{"formula": "orthorhombic Ta13W3", "sg": "Amm2", "xc": "r²SCAN", "volume [Å³/atom]": 17.6}
{"formula": "monoclinic Ti3O5", "sg": "P2/c", "xc": "r2SCAN+U shifted to the HSE06 gap", "refractive index at 589 nm (along b)": 2.79, "refractive index at 589 nm (at 48° from c)": 2.84, "refractive index at 589 nm (at 29° from a)": 3.05, "experiment": "Ti3O5 (C2/m): refractive index = 2.19 (at 589 nm, least principal value)"}
{"formula": "trigonal Cd3Mg3S2Se4", "sg": "P3m1", "xc": "PET-OMat-S (machine-learned potential)", "elastic constant C44 [GPa]": 14.57, "Poisson's ratio (Hill average)": 0.347, "longitudinal speed of sound in a polycrystal [km/s]": 4.121, "transverse speed of sound in a polycrystal [km/s]": 1.996, "elastic Debye temperature [K]": 222.2}
{"formula": "orthorhombic RbGdCuTe3", "sg": "Cmcm", "xc": "r2SCAN+rVV10", "net magnetic moment [μB/atom]": 1.12}